Q: What does r2SCAN+U+rVV10 give for Ni3LiCl8 (C2/m)?
A: The energy above the convex hull is 57 meV/atom, the electronic density of states at the Fermi level N(EF) is 0.63 per eV per atom, the bare electronic specific heat coefficient γ is 17.9 mJ/(mol K²) and the crystal density is 3.29 g/cc.

Q: What does r2SCAN+rVV10 give for Zr2SeS3 (Pmn2_1)?
A: The Cv(50 K) is 33.6 J/(mol K), the Cv(100 K) is 79.8 J/(mol K), the Cv(200 K) is 123.6 J/(mol K), the Cv(298 K) is 136.8 J/(mol K), the Cv(600 K) is 146.4 J/(mol K) and the Cv(1000 K) is 148.2 J/(mol K).

Task: estimate the r2SCAN meta-GGA result for In6Mg6Ba (Immm).
Answer: energy above the convex hull 30 meV/atom, cohesive energy (E_coh) 2.30 eV/atom, electronic density of states at the Fermi level N(EF) 0.31 per eV per atom, bare electronic specific heat coefficient γ 9.5 mJ/(mol K²) and crystal density 4.95 g/cc

Q: What does r2SCAN meta-GGA give for AlW3 (Cmcm)?
A: The energy above the convex hull is 78 meV/atom, the cohesive energy (E_coh) is 6.88 eV/atom, the electronic density of states at the Fermi level N(EF) is 0.25 per eV per atom, the bare electronic specific heat coefficient γ is 2.36 mJ/(mol K²), the crystal density is 15.45 g/cc and the energy of formation including the spin-orbit interaction is 0.002 eV/atom.